First-principles data

HfRhCuAl (F-43m) by HISS → unit cell volume (16 atoms) 242.2 Å³
ordered Al₀.₅Sc₀.₂₅Ga₀.₂₅N (Cm) by MACE-MPA-0 (machine-learned potential) → unit cell volume (16 atoms) 153.7 Å³
AgScMoO5 (Cmce) by DFT-r2SCAN → unit cell volume 1065 Å³, number of formula units Z 8
CuCoS₂ (R3̄m) by PET-OMat-S (machine-learned potential) → unit cell volume (hexagonal axes) 194.4 Å³, number of formula units Z 3
MnFePdNi₉ (Amm2) by PET-OMat-S (machine-learned potential) → unit cell volume (Z = 2) 274.3 Å³
Na5RuO4 (C2/m) by DFT-HSE06 → unit cell volume 289.0 Å³, number of atoms in the cell 20
CsCuZrSe₃ (Cmcm) by r²SCAN+rVV10 → unit cell volume (24 atoms) 634.1 Å³
HfNb2N3 (P-3m1) by DFT-r2SCAN → unit cell volume (Z = 1) 65.92 Å³, volume per atom 10.99 Å³
RbHg₃Br₇ (C2/m) by r²SCAN+rVV10 → unit cell volume 698.1 Å³, number of atoms in the cell 22
Al₂NP (Cm) by TM → unit cell volume (16 atoms) 232.8 Å³
Ti₂SiMoC₄ (C2/m) by DFT-HSE06 → unit cell volume 153.4 Å³, number of formula units Z 2
Rb3Y3ThTe8 (R-3m) by r²SCAN+rVV10 → unit cell volume (hexagonal axes, 45 atoms) 1767 Å³
ilmenite-type silver bismuthate by SevenNet-l3i5 (machine-learned potential) → unit cell volume (hexagonal axes) 461.5 Å³, number of atoms in the cell 30
MgPb₂Fe₂S₅ (R3m) by PET-OMat-S (machine-learned potential) → unit cell volume (hexagonal axes, 30 atoms) 600.6 Å³
SrRhIrGe₂ (F222) by DFT-PBEsol → unit cell volume 373.6 Å³, number of atoms in the cell 20
GeSb4Se7 (P-3m1) by optB86b-vdW → unit cell volume 316.1 Å³, number of formula units Z 1
Cs₂CdF₄ (I4/mmm) by HSEsol → unit cell volume 287.5 Å³, number of formula units Z 2
L12 ZrPt₃ (Pm3̄m) by rSCAN → unit cell volume 65.14 Å³, number of formula units Z 1
vanadyl molybdate (VMoO₅) (P4/n) by r²SCAN+U → unit cell volume 187.9 Å³, number of atoms in the cell 14
HgZnI₂ (Cmme) by r²SCAN+rVV10 → unit cell volume 587.0 Å³, number of formula units Z 4
Ba₃SrAg₄S₆ (Cm) by DFT-PBEsol → unit cell volume 671.5 Å³, number of formula units Z 2
ordered K₂PdTe₀.₅Se₁.₅ (Cm) by DFT-r2SCAN → unit cell volume (20 atoms) 588.6 Å³, volume per atom 29.43 Å³
TaTe₅ (Cmcm) by rev-vdW-DF2 → unit cell volume (24 atoms) 738.0 Å³, volume per atom 30.75 Å³
IrPt₂Cu (Pmmm) by DFT-PBEsol → unit cell volume (4 atoms) 55.91 Å³